Computed values

[DFT-r2SCAN] B2 N1 Ti1 V2 (Pmmn): net moment = 0.00 μB/formula unit